Compound & Method & Remark & Result \\
\hline
glassy Si$_{0.84}$Al$_{0.1}$P$_{0.06}$O$_{1.98}$ & r2SCAN+rVV10 & a learned potential made the glass; the cells have voids & harmonic vibrational heat capacity per unit mass at 500 K 0.970 J g⁻¹ K⁻¹; harmonic vibrational heat capacity per unit mass at 600 K 1.04 J g⁻¹ K⁻¹ \\
melt-quenched amorphous Cu$_{74}$Ti$_{26}$ & r²SCAN & a learned potential made the glass; some cells are partly ordered & harmonic vibrational heat capacity per unit mass at 500 K 0.410 J g⁻¹ K⁻¹; harmonic vibrational heat capacity per unit mass at 600 K 0.413 J g⁻¹ K⁻¹ \\
glassy Al$_{0.79}$Nb$_{0.21}$O$_{1.71}$ & r2SCAN+rVV10 & a learned potential made the glass & harmonic vibrational heat capacity per unit mass at 100 K 0.202 J g⁻¹ K⁻¹; harmonic vibrational heat capacity per unit mass at 150 K 0.349 J g⁻¹ K⁻¹; harmonic vibrational heat capacity per unit mass at 200 K 0.476 J g⁻¹ K⁻¹; harmonic vibrational heat capacity per unit mass at 250 K 0.579 J g⁻¹ K⁻¹; harmonic vibrational heat capacity per unit mass at 300 K 0.660 J g⁻¹ K⁻¹; harmonic vibrational heat capacity per unit mass at 400 K 0.770 J g⁻¹ K⁻¹ \\
glassy Ge$_{20}$Si$_{22}$Te$_{58}$ & r2SCAN+rVV10 & a learned potential made the glass & harmonic vibrational heat capacity per unit mass at 100 K 0.181 J g⁻¹ K⁻¹; harmonic vibrational heat capacity per unit mass at 150 K 0.213 J g⁻¹ K⁻¹; harmonic vibrational heat capacity per unit mass at 200 K 0.230 J g⁻¹ K⁻¹; harmonic vibrational heat capacity per unit mass at 250 K 0.240 J g⁻¹ K⁻¹; harmonic vibrational heat capacity per unit mass at 300 K 0.247 J g⁻¹ K⁻¹; harmonic vibrational heat capacity per unit mass at 400 K 0.253 J g⁻¹ K⁻¹ \\
amorphous Ca60Al40 & r²SCAN & a learned potential made the glass & harmonic vibrational heat capacity per unit mass at 100 K 0.479 J g⁻¹ K⁻¹; harmonic vibrational heat capacity per unit mass at 150 K 0.587 J g⁻¹ K⁻¹; harmonic vibrational heat capacity per unit mass at 200 K 0.637 J g⁻¹ K⁻¹; harmonic vibrational heat capacity per unit mass at 250 K 0.663 J g⁻¹ K⁻¹; harmonic vibrational heat capacity per unit mass at 300 K 0.678 J g⁻¹ K⁻¹; harmonic vibrational heat capacity per unit mass at 400 K 0.694 J g⁻¹ K⁻¹ \\
melt-quenched amorphous Co$_{61}$Ni$_{29}$Ta$_{10}$ & r²SCAN & a learned potential made the glass; some cells are partly ordered & harmonic vibrational heat capacity per unit mass at 500 K 0.341 J g⁻¹ K⁻¹; harmonic vibrational heat capacity per unit mass at 600 K 0.344 J g⁻¹ K⁻¹ \\
amorphous Si66Al34 oxide & r2SCAN+rVV10 & a learned potential made the glass & harmonic vibrational heat capacity per unit mass at 100 K 0.265 J g⁻¹ K⁻¹; harmonic vibrational heat capacity per unit mass at 150 K 0.421 J g⁻¹ K⁻¹; harmonic vibrational heat capacity per unit mass at 200 K 0.552 J g⁻¹ K⁻¹; harmonic vibrational heat capacity per unit mass at 250 K 0.662 J g⁻¹ K⁻¹; harmonic vibrational heat capacity per unit mass at 300 K 0.754 J g⁻¹ K⁻¹; harmonic vibrational heat capacity per unit mass at 400 K 0.892 J g⁻¹ K⁻¹ \\
melt-quenched amorphous Al$_{17}$P$_{18}$Ti$_{65}$ & r²SCAN & a learned potential made the glass & harmonic vibrational heat capacity per unit mass at 100 K 0.271 J g⁻¹ K⁻¹; harmonic vibrational heat capacity per unit mass at 150 K 0.396 J g⁻¹ K⁻¹; harmonic vibrational heat capacity per unit mass at 200 K 0.468 J g⁻¹ K⁻¹; harmonic vibrational heat capacity per unit mass at 250 K 0.510 J g⁻¹ K⁻¹; harmonic vibrational heat capacity per unit mass at 300 K 0.536 J g⁻¹ K⁻¹; harmonic vibrational heat capacity per unit mass at 400 K 0.564 J g⁻¹ K⁻¹ \\
amorphous Hf51Al49 oxynitride with 14% N & r2SCAN+rVV10 & a learned potential made the glass & harmonic vibrational heat capacity per unit mass at 100 K 0.128 J g⁻¹ K⁻¹; harmonic vibrational heat capacity per unit mass at 150 K 0.203 J g⁻¹ K⁻¹; harmonic vibrational heat capacity per unit mass at 200 K 0.267 J g⁻¹ K⁻¹; harmonic vibrational heat capacity per unit mass at 250 K 0.318 J g⁻¹ K⁻¹; harmonic vibrational heat capacity per unit mass at 300 K 0.356 J g⁻¹ K⁻¹; harmonic vibrational heat capacity per unit mass at 400 K 0.408 J g⁻¹ K⁻¹ \\
glassy Si$_{0.82}$Al$_{0.1}$Ba$_{0.08}$O$_x$N$_y$ (N/(N+O) = 0.69) & r2SCAN+rVV10 & a learned potential made the glass & harmonic vibrational heat capacity per unit mass at 500 K 0.822 J g⁻¹ K⁻¹; harmonic vibrational heat capacity per unit mass at 600 K 0.878 J g⁻¹ K⁻¹ \\
glassy Zr$_{0.55}$Si$_{0.37}$La$_{0.08}$O$_x$N$_y$ (N/(N+O) = 0.21) & r2SCAN+rVV10 & a learned potential made the glass & harmonic vibrational heat capacity per unit mass at 500 K 0.595 J g⁻¹ K⁻¹; harmonic vibrational heat capacity per unit mass at 600 K 0.622 J g⁻¹ K⁻¹ \\
glassy Al$_{0.73}$La$_{0.27}$O$_x$N$_y$ (N/(N+O) = 0.47) & r2SCAN+rVV10 & a learned potential made the glass & harmonic vibrational heat capacity per unit mass at 500 K 0.629 J g⁻¹ K⁻¹; harmonic vibrational heat capacity per unit mass at 600 K 0.657 J g⁻¹ K⁻¹ \\
glassy N$_{0.39}$H$_{0.31}$Si$_{0.3}$ (ρ = 2.412 g/cm³) & r2SCAN+rVV10 & a learned potential made the glass & harmonic vibrational heat capacity per unit mass at 100 K 0.221 J g⁻¹ K⁻¹; harmonic vibrational heat capacity per unit mass at 150 K 0.395 J g⁻¹ K⁻¹; harmonic vibrational heat capacity per unit mass at 200 K 0.560 J g⁻¹ K⁻¹; harmonic vibrational heat capacity per unit mass at 250 K 0.710 J g⁻¹ K⁻¹; harmonic vibrational heat capacity per unit mass at 300 K 0.841 J g⁻¹ K⁻¹; harmonic vibrational heat capacity per unit mass at 400 K 1.05 J g⁻¹ K⁻¹ \\
glassy Ge$_6$Sb$_{34}$Se$_{60}$ & r2SCAN+rVV10 & a learned potential made the glass & harmonic vibrational heat capacity per unit mass at 100 K 0.201 J g⁻¹ K⁻¹; harmonic vibrational heat capacity per unit mass at 150 K 0.232 J g⁻¹ K⁻¹; harmonic vibrational heat capacity per unit mass at 200 K 0.246 J g⁻¹ K⁻¹; harmonic vibrational heat capacity per unit mass at 250 K 0.254 J g⁻¹ K⁻¹; harmonic vibrational heat capacity per unit mass at 300 K 0.258 J g⁻¹ K⁻¹; harmonic vibrational heat capacity per unit mass at 400 K 0.262 J g⁻¹ K⁻¹ \\
glassy As$_{30}$Ge$_{34}$Se$_{14}$Te$_{22}$ & r2SCAN+rVV10 & a learned potential made the glass & harmonic vibrational heat capacity per unit mass at 500 K 0.284 J g⁻¹ K⁻¹; harmonic vibrational heat capacity per unit mass at 600 K 0.286 J g⁻¹ K⁻¹ \\
amorphous Ga55In23Zn22 oxide & r2SCAN+rVV10 & a learned potential made the glass & harmonic vibrational heat capacity per unit mass at 500 K 0.527 J g⁻¹ K⁻¹; harmonic vibrational heat capacity per unit mass at 600 K 0.544 J g⁻¹ K⁻¹ \\
glassy Si$_{0.77}$La$_{0.23}$O$_{1.885}$ & r2SCAN+rVV10 & a learned potential made the glass & harmonic vibrational heat capacity per unit mass at 100 K 0.222 J g⁻¹ K⁻¹; harmonic vibrational heat capacity per unit mass at 150 K 0.330 J g⁻¹ K⁻¹; harmonic vibrational heat capacity per unit mass at 200 K 0.417 J g⁻¹ K⁻¹; harmonic vibrational heat capacity per unit mass at 250 K 0.489 J g⁻¹ K⁻¹; harmonic vibrational heat capacity per unit mass at 300 K 0.549 J g⁻¹ K⁻¹; harmonic vibrational heat capacity per unit mass at 400 K 0.637 J g⁻¹ K⁻¹ \\
glassy Zn$_{0.63}$Sn$_{0.26}$In$_{0.11}$O$_{1.315}$ & r2SCAN+rVV10 & a learned potential made the glass & harmonic vibrational heat capacity per unit mass at 100 K 0.199 J g⁻¹ K⁻¹; harmonic vibrational heat capacity per unit mass at 150 K 0.286 J g⁻¹ K⁻¹; harmonic vibrational heat capacity per unit mass at 200 K 0.351 J g⁻¹ K⁻¹; harmonic vibrational heat capacity per unit mass at 250 K 0.398 J g⁻¹ K⁻¹; harmonic vibrational heat capacity per unit mass at 300 K 0.432 J g⁻¹ K⁻¹; harmonic vibrational heat capacity per unit mass at 400 K 0.474 J g⁻¹ K⁻¹ \\
melt-quenched amorphous B$_{12}$Co$_{15}$Fe$_{73}$ & r²SCAN & a learned potential made the glass; some cells are partly ordered & harmonic vibrational heat capacity per unit mass at 100 K 0.229 J g⁻¹ K⁻¹; harmonic vibrational heat capacity per unit mass at 150 K 0.325 J g⁻¹ K⁻¹; harmonic vibrational heat capacity per unit mass at 200 K 0.379 J g⁻¹ K⁻¹; harmonic vibrational heat capacity per unit mass at 250 K 0.412 J g⁻¹ K⁻¹; harmonic vibrational heat capacity per unit mass at 300 K 0.433 J g⁻¹ K⁻¹; harmonic vibrational heat capacity per unit mass at 400 K 0.456 J g⁻¹ K⁻¹ \\
glassy Si$_{0.85}$B$_{0.15}$O$_x$N$_y$ (N/(N+O) = 0.5) & r2SCAN+rVV10 & a learned potential made the glass & harmonic vibrational heat capacity per unit mass at 500 K 0.991 J g⁻¹ K⁻¹; harmonic vibrational heat capacity per unit mass at 600 K 1.07 J g⁻¹ K⁻¹ \\
amorphous Ge44Se35Te21 & r2SCAN+rVV10 & a learned potential made the glass & harmonic vibrational heat capacity per unit mass at 500 K 0.284 J g⁻¹ K⁻¹; harmonic vibrational heat capacity per unit mass at 600 K 0.286 J g⁻¹ K⁻¹ \\
glassy Sb$_{0.2}$Se$_{0.8}$ & r2SCAN+rVV10 & - & harmonic vibrational heat capacity per unit mass at 100 K 0.215 J g⁻¹ K⁻¹; harmonic vibrational heat capacity per unit mass at 150 K 0.247 J g⁻¹ K⁻¹; harmonic vibrational heat capacity per unit mass at 200 K 0.262 J g⁻¹ K⁻¹; harmonic vibrational heat capacity per unit mass at 250 K 0.270 J g⁻¹ K⁻¹; harmonic vibrational heat capacity per unit mass at 300 K 0.274 J g⁻¹ K⁻¹; harmonic vibrational heat capacity per unit mass at 400 K 0.279 J g⁻¹ K⁻¹ \\
glassy Ga$_{26}$Ge$_{20}$Se$_{54}$ & r2SCAN+rVV10 & a learned potential made the glass & harmonic vibrational heat capacity per unit mass at 500 K 0.325 J g⁻¹ K⁻¹; harmonic vibrational heat capacity per unit mass at 600 K 0.327 J g⁻¹ K⁻¹ \\
amorphous Al54Ba25Si16Sr5 oxide & r2SCAN+rVV10 & a learned potential made the glass & harmonic vibrational heat capacity per unit mass at 500 K 0.638 J g⁻¹ K⁻¹; harmonic vibrational heat capacity per unit mass at 600 K 0.668 J g⁻¹ K⁻¹ \\